Calculations on CdHf3N4 in Pm-3m, no. 221 with r²SCAN yield a net moment of 0.00 μB per atom.
With PBEsol+DMFT, we obtain for MnCo2Sn in Fm-3m, no. 225 (biaxially strained by -3% in the (001) plane) a largest lasting moment of a d shell in the paramagnet of 3.481 μB and a largest instantaneous moment of a d shell of 3.643 μB.